Calculated properties

PtSi on Si(111) / r2SCAN with HSE06 band edges (remark: this method failed a lab check: a barrier's change on adding atoms) / electron barrier 0.648 eV / hole barrier 0.471 eV [lab value: PtSi on Si: Schottky barrier for electrons 0.84 eV (single crystal, (100) face, 298 K, n-type Si, ideality factor 1.02, I-V), Schottky barrier for holes 0.208 eV (p-type, from photodiode infrared response)]
H in an interstitial site at the interface between Y3Si5(0001) and the Si(111) substrate, 1.3×10¹⁴ per cm² / DFT-HSE06 (remark: an idealized interface; the same calculation in r2SCAN failed its lab check) / electron barrier 0.18 eV / hole barrier 0.97 eV
Y2C on β-Ga2O3(100) / r2SCAN with HSE06 band edges (remark: this method failed its lab check) / electron barrier 0.07 eV / hole barrier 4.11 eV
Nb2O5(110)–Pt(111) interface / r2SCAN+rVV10 with HSE06 band edges / electron barrier 1.74 eV
a-Ba0.5Zr0.5O1.29N0.14 deposited on 4H-SiC / r2SCAN with hybrid band edges (remark: a learned potential made the glass; this method failed a lab check: barrier for electrons) / electron barrier 0.307 eV
Fm-3m ZrB12(110) on Ia-3 Y2O3(110) / r2SCAN+rVV10 with HSE06 band edges (remark: this method failed a lab check: a barrier's change between two metals on one substrate) / electron barrier 1.78 eV / hole barrier 3.90 eV
Au on β-Ga2O3(100) / r2SCAN with HSE06 band edges (remark: this method failed its lab check) / electron barrier 0.82 eV / hole barrier 3.37 eV [lab value: Au on Ga2O3 (β): Schottky barrier for electrons 1.71 eV (single crystal, (010) face, 300 K, inhomogeneous barrier, internal photoemission)]
Rh2Si on a Si(110) substrate, with segregated Sr / r2SCAN with HSE06 band edges (remark: this method failed its lab check) / electron barrier 0.64 eV / hole barrier 0.48 eV
Ag on an InGaP2(110) substrate / r2SCAN with HSE06 band edges (remark: this method failed a lab check: a barrier's change between two contacts on one III–V crystal; this method failed a lab check: a barrier's change between two nitrides or other such compounds on Si or Ge) / electron barrier 1.10 eV / hole barrier 0.632 eV
ThTe(110) [Pm-3m] on MgO(100) [Fm-3m] / r2SCAN+rVV10 with HSE06 band edges (remark: this method failed a lab check: a barrier's change between two metals on one substrate) / electron barrier 2.05 eV / hole barrier 4.64 eV
Bi4Se3(0001) [R-3m] on SnO2(101) [P42/mnm] / r2SCAN+rVV10 with HSE06 band edges (remark: this method failed a lab check: a barrier's change between two metals on one substrate) / electron barrier -0.0400 eV / hole barrier 2.89 eV
β-silicon nitride-structured Si3N4(0001)–Au(001) interface / r2SCAN+rVV10 with HSE06 band edges / electron barrier 4.12 eV
P-62m TaN(10-11) on Pa-3 SrN2O6(100) / r2SCAN+rVV10 with HSE06 band edges (remark: this method failed a lab check: a barrier's change between two metals on one substrate) / electron barrier 1.35 eV / hole barrier 4.43 eV
Pt(100) contact to PdS2 monolayer / r2SCAN+rVV10 with HSE06 band edges (remark: this method failed a lab check: a barrier's change between two contacts, against spectra) / electron barrier 0.696 eV / hole barrier 1.541 eV
ScNi2(110) [Fd-3m] on Sr2Nb2O7(010) [Cmc21] / r2SCAN+rVV10 with HSE06 band edges (remark: this method failed a lab check: a barrier's change between two metals on one substrate) / electron barrier -0.02 eV / hole barrier 4.08 eV
Nb3Au(100) [Pm-3n] on Y3TaO7(010) [C2221] / r2SCAN+rVV10 with HSE06 band edges (remark: this method failed a lab check: a barrier's change between two metals on one substrate) / electron barrier 0.88 eV / hole barrier 4.18 eV
Im-3m Li(110) on P21/m In6S7(001) / r2SCAN+rVV10 with HSE06 band edges (remark: this method failed a lab check: a barrier's change between two metals on one substrate) / electron barrier -0.03 eV / hole barrier 0.74 eV
Fe3Si(111) [Fm-3m] on InN(10-10) [P63mc] / r2SCAN+rVV10 with HSE06 band edges (remark: this method failed a lab check: a barrier's change between two metals on one substrate) / electron barrier -0.796 eV / hole barrier 1.48 eV
Mg on a Si(111) substrate / r2SCAN with HSE06 band edges / electron barrier 0.46 eV / hole barrier 0.66 eV [lab value: Mg on Si: Schottky barrier for electrons 0.6 eV (300 K, n-type, highest reported value), Schottky barrier for holes 0.56 eV (single crystal, (111) face, p-type, C-V)]
Fe(110) [Im-3m] on Si2N2O(100) [Cmc21] / r2SCAN+rVV10 with HSE06 band edges (remark: this method failed a lab check: a barrier's change between two metals on one substrate) / electron barrier 3.71 eV / hole barrier 2.95 eV
TaAl3 on a H-terminated diamond(110) substrate / r2SCAN with HSE06 band edges (remark: this method failed its lab check) / electron barrier 4.86 eV / hole barrier 0.44 eV
V3Pt on a Ge(110) substrate / r2SCAN with HSE06 band edges (remark: this method failed its lab check) / electron barrier 0.51 eV / hole barrier 0.14 eV
TiN(100) [Fm-3m] on InSe(0001) [P63/mmc] / r2SCAN+rVV10 with HSE06 band edges (remark: this method failed a lab check: a barrier's change between two metals on one substrate) / electron barrier -0.50 eV / hole barrier 1.62 eV
Ti(0001) on NaCl(110) (rock salt structure) / r2SCAN+rVV10 with HSE06 band edges / electron barrier 1.17 eV
Pt3Si(10-1) [C2/m] on Mg2Si(110) [Fm-3m] / r2SCAN+rVV10 with HSE06 band edges (remark: this method failed a lab check: a barrier's change between two metals on one substrate) / electron barrier 0.313 eV / hole barrier 0.224 eV
WIr3 on ZnO(10-10) / r2SCAN with HSE06 band edges (remark: this method failed its lab check) / electron barrier -0.06 eV / hole barrier 2.56 eV
PtSi(101) [Pnma] on MgWO4(010) [P2/c] / r2SCAN+rVV10 with HSE06 band edges (remark: this method failed a lab check: a barrier's change between two metals on one substrate) / electron barrier 0.67 eV / hole barrier 4.14 eV
LaCu2(0001) [P6/mmm] on Li3N(10-10) [P6/mmm] / r2SCAN+rVV10 with HSE06 band edges (remark: this method failed a lab check: a barrier's change between two metals on one substrate) / electron barrier 1.07 eV / hole barrier 0.94 eV
Pm-3m CoGa(111) on I222 Ag2BaSnSe4(010) / r2SCAN+rVV10 with HSE06 band edges (remark: this method failed a lab check: a barrier's change between two metals on one substrate) / electron barrier 0.788 eV / hole barrier 0.0847 eV
ScSi on a Si(111) substrate, with segregated C / r2SCAN with HSE06 band edges (remark: this method failed its lab check) / electron barrier 0.40 eV / hole barrier 0.72 eV
HfGe2(010) [Cmcm] on CdF2(110) [Fm-3m] / r2SCAN+rVV10 with HSE06 band edges (remark: this method failed a lab check: a barrier's change between two metals on one substrate) / electron barrier -0.05 eV / hole barrier 5.28 eV
Ta3Al2C(100) [P4132] on AgTaF6(001) [P42/mcm] / r2SCAN+rVV10 with HSE06 band edges (remark: this method failed a lab check: a barrier's change between two metals on one substrate) / electron barrier 0.97 eV / hole barrier 4.23 eV